Calculations on monoclinic BaCa7Nb16O32 (space group Cm) with r²SCANh yield a volume of the conventional unit cell (112 atoms) of 1426 Å³.
Calculations on wurtzite GaN with PET-OMat-S (machine-learned potential) yield a volume of the conventional unit cell of 47.02 Å³, a number of atoms in the cell of 4 and a volume per atom of 11.76 Å³.
Calculations on Pb2Sb2O7 (space group P3121) with r2SCAN yield a volume of the conventional unit cell (66 atoms) of 921.4 Å³ and a volume per atom of 13.96 Å³.
With r²SCAN+D3(BJ), we obtain for Sn2Pt2S7Se (space group Cm) a volume of the conventional unit cell of 520.7 Å³, a number of atoms in the cell of 24 and a volume per atom of 21.70 Å³.